{"formula": "CaHfO₃/Ag₀.₅K₀.₅SbO₃ interface on SrTiO₃(001)", "xc": "a dielectric-dependent hybrid with spin–orbit coupling", "remark": "this method failed a lab check: barrier for electrons", "electron barrier from the first layer into the second [eV]": -4.818}
{"formula": "CrO₆V₂", "sg": "P4₂/mnm, no. 136", "xc": "r2SCAN+U", "magnetic moment [μB/atom]": 0.44}
{"formula": "SrZrSe3", "sg": "Pnma", "xc": "r2SCAN with spin–orbit coupling", "remark": "The undoped crystal's own electrons and holes change the coefficient by 10 μV/K or more up to 10¹⁸ per cm³ at 600 K and up to 10¹⁹ at 900 K, and the second set's often at heavier doping and lower temperature too. Those values hang on the gap, and on giving electrons and holes the same relaxation time. r2SCAN usually makes a gap too narrow. HSE06 gives these bands a gap of 0.69 eV", "undoped conductivity over relaxation time (c, 300 K) [×10¹⁸ per Ω m s]": 0.00037, "undoped conductivity over relaxation time (c, 600 K) [×10¹⁸ per Ω m s]": 0.032, "undoped conductivity over relaxation time (c, 900 K) [×10¹⁸ per Ω m s]": 0.16}
{"formula": "O₃ScY", "sg": "Ibca, no. 73", "case": "Mg_Sc, site 8b at 0.25 0.25 0.25", "xc": "r2SCAN with HSE06 band edges", "emission width at 300 K (electron capture at charge 0) [eV]": 0.67}
{"formula": "Na5CuO2S", "sg": "P4/mmm", "xc": "DFT-r2SCAN", "electronic permittivity": 3.20, "ionic permittivity": 4.82, "refractive index": 1.79, "birefringence": 0.011, "reflectance below the gap": 0.080, "electronic polarisability [Å³ per formula unit]": 16.7}
{"formula": "W2MoSe2S4", "sg": "P-6m2", "case": "S vacancy, site 2h at 1/3 2/3 0.41", "xc": "r2SCAN+rVV10 with HSE06 band edges", "remark": "further charges may be stable", "transition level above valence band (0/-1) [eV]": 1.20, "transition level below conduction band (0/-1) [eV]": 0.28, "transition level above valence band (-1/-2) [eV]": 1.32, "transition level below conduction band (-1/-2) [eV]": 0.16}
{"formula": "Br₂Cl₂KNa₂Tl", "sg": "P2/m, no. 10", "xc": "DFT-PBEsol", "static dielectric constant": 10.5}
{"formula": "Si-Ca-B-Al-O glass (cation ratio Si:Ca:B:Al = 41:25:19:15)", "xc": "r2SCAN+rVV10", "remark": "a learned potential made the glass", "density [g/cm³]": 2.57}
{"formula": "TiNiAl6", "sg": "C2/m", "xc": "r2SCAN+rVV10", "computed band gap [eV]": 0.00}
{"formula": "Ge₂Na₄PbSe₆", "sg": "C2, no. 5", "xc": "r2SCAN+rVV10", "electron density of states mass [m_e]": 0.49, "effective density of conduction states at 300 K [per cm³]": 8.7e+18, "distance to the next conduction band [eV]": 0.91, "hole mass [m_e]": 1.2, "hole density of states mass [m_e]": 2.9, "effective density of valence states at 300 K [per cm³]": 1.2e+20}
{"formula": "CdS₂Zn", "sg": "Pmc2₁, no. 26", "case": "Pr_Cd, in the growth that favours it most", "xc": "r2SCAN with HSE06 band edges", "formation energy with Fermi level at valence band top (charge +1) [eV]": -0.53, "formation energy with Fermi level at valence band top (charge 0) [eV]": 2.05, "formation energy with Fermi level at valence band top (charge -1) [eV]": 5.24}
{"formula": "CaGeLi₂O₄", "sg": "I4̄2m, no. 121", "xc": "DFT-r2SCAN", "electron Frohlich coupling": 2.13, "electron polaron binding [meV]": 152, "electron polaron mass [m_e]": 0.74, "hole Frohlich coupling": 4.95, "hole polaron binding [meV]": 368, "hole polaron mass [m_e]": 9.9}
{"formula": "Al₂O₃", "sg": "C2/m, no. 12", "xc": "DFT-PBEsol", "electron effective mass [m_e]": 0.37}
{"formula": "AuO₆Se₂Sr", "sg": "C2/c, no. 15", "xc": "DFT-HSE06", "sizes of the largest moments within atomic spheres (Au) [μB]": 0.51, "sizes of the largest moments within atomic spheres (O) [μB]": 0.11}
{"formula": "Mg₄Rh₅Y", "sg": "P4/mmm, no. 123", "xc": "DFT-r2SCAN", "interband ε2 (3 eV)": 9.3, "interband ε2 (5 eV)": 6.6}
{"formula": "Cu₃NbS₄(100)/GaAs(100) interface, fit 2", "xc": "r2SCAN+rVV10", "work of separation [J/m²]": 0.862, "shortest distance across [Å]": 2.33, "interface dipole [eV]": 0.873}
{"formula": "Pd₄Sb₃Sn", "sg": "Imm2, no. 44", "xc": "DFT-r2SCAN", "resistivity times mean free path along worst axis [×10⁻¹⁶ Ω m²]": 15.0}
{"formula": "As₃Pd₂Sr₃(110)", "sg": "Cmcm, no. 63", "case": "8.1 Å film", "xc": "DFT-HSE06", "surface ionization energy [eV]": 3.27}
{"formula": "C₆Cs₂FeLiN₆", "sg": "Fm3̄m, no. 225", "xc": "r2SCAN with spin–orbit coupling", "magnetic anisotropy constant [MJ/m³]": 0.011, "magnetic anisotropy energy [meV per magnetic atom]": 0.019}
{"formula": "LaAu2Ge", "sg": "P63/mmc", "xc": "DFT-r2SCAN", "wavelength (dip in reflectance) [nm]": 420, "reflectance (dip in reflectance) [%]": 44}
{"formula": "Au₂BiRb₄Sb", "sg": "Amm2, no. 38", "xc": "DFT-HSE06", "computed least direct gap [eV]": 1.68, "computed band gap with spin-orbit coupling [eV]": 1.54, "computed least direct gap with spin-orbit coupling [eV]": 1.56}
{"formula": "Li₂MgS₄Si", "sg": "I4̄, no. 82", "case": "+2% biaxial strain in the (001) plane", "xc": "B1WC", "computed band gap [eV]": 4.42}
{"formula": "Ba₂In₅Zn₃", "sg": "P4̄m2, no. 115", "xc": "DFT-r2SCAN", "field gradient Vzz (Ba) [×10²¹ V/m²]": 3.61, "field gradient's asymmetry (Ba)": 0.25, "quadrupole coupling size (Ba) [MHz]": 20.6, "highest NQR line (Ba) [MHz]": 10.4}
{"formula": "MgPo₂Zn", "sg": "I4̄2d, no. 122", "xc": "r2SCAN+rVV10 shifted to the HSE06 gap", "refractive index at 589 nm (across c)": 3.16, "refractive index at 589 nm (along c)": 3.17}